Simulation summary

formula, space group, functional, remark, result
BeSeO3, Pbca, r2SCAN, -, cell volume V (Z = 8) 482.4 Å³
stannite copper cadmium tin selenide, I-42m, PBEsol, -, volume of the unit cell (Z = 2) 384.0 Å³
Au3NbSe4 (gold niobium selenide), P-43m, PBEsol, -, conventional cell volume 215.3 Å³; number of formula units Z 1; volume per atom 26.92 Å³
Hg6S3Se2Te, P3m1, PBE, doubtful, conventional cell volume 358.5 Å³; number of formula units Z 1
BaPdGe2As, I4mm, r2SCAN, -, unit cell volume (Z = 2) 219.6 Å³
LaThPd2As2O2, P4mm, r2SCAN, -, conventional cell volume (Z = 1) 143.7 Å³
intermetallic Ru2PtAl4, R-3m, r2SCAN, -, unit-cell volume (hexagonal axes) 310.9 Å³; number of formula units Z 3
Hf3S4Te2, C2/m, rVV10, -, unit cell volume 482.8 Å³; number of atoms in the cell 18
NaZr2N3 (sodium zirconium nitride), Cm, r2SCAN, -, unit-cell volume (Z = 4) 299.8 Å³; volume per atom 12.49 Å³
RbFeSe2 (rubidium iron selenide), C2/c, MACE-MPA-0 (machine-learned potential), -, unit cell volume (Z = 4) 460.5 Å³
Zn4MnSe4S, Imm2, r2SCAN, -, volume of the unit cell 450.2 Å³; number of formula units Z 2; volume per atom 22.51 Å³
intermetallic Pt6Sn5, C2/c, PBEsol, -, cell volume V (44 atoms) 855.8 Å³
orthorhombic caustic soda, -, PBEsol+D3, -, cell volume V (Z = 4) 117.5 Å³
Be2PI, R3m, PET-MAD-S 1.6+D3(BJ) (machine-learned potential), -, "volume of the unit cell (hexagonal axes, 12 atoms) 240.7 Å³; volume per atom 20.06 Å³"
intermetallic MoPt9In2, P4/mmm, r2SCAN, -, unit-cell volume 190.6 Å³; number of atoms in the cell 12
Y2Ge2O7 (yttrium digermanate), C2/m, PBEsol, -, volume of the conventional unit cell 308.3 Å³; number of formula units Z 2
Ni5Cu7, P-3m1, r2SCAN, -, volume of the conventional unit cell 132.4 Å³; number of formula units Z 1; volume per atom 11.03 Å³
Cs2PbSnIBr5, Pmmm, SevenNet-l3i5 (machine-learned potential), -, unit cell volume (10 atoms) 436.8 Å³
intermetallic TaCo3In2, P4/mmm, r2SCAN, -, unit cell volume (Z = 1) 89.34 Å³; volume per atom 14.89 Å³
RhWO4, Cmmm, r²SCAN+U, -, conventional cell volume (12 atoms) 131.4 Å³; volume per atom 10.95 Å³
AuAlTe2 (gold aluminum telluride), I-42d, HSE06+D3, -, unit cell volume (Z = 4) 457.0 Å³; volume per atom 28.56 Å³
CoPdGeSi, P21, PBEsol, -, cell volume (Z = 2) 103.9 Å³; volume per atom 12.99 Å³
SrY5ZnS5 (strontium yttrium zinc sulfide), P4/nmm, r2SCAN, -, cell volume V (Z = 2) 544.6 Å³
CuCo2Ge2 (copper cobalt germanide), Pmma, PBE, -, volume of the unit cell 129.7 Å³; number of atoms in the cell 10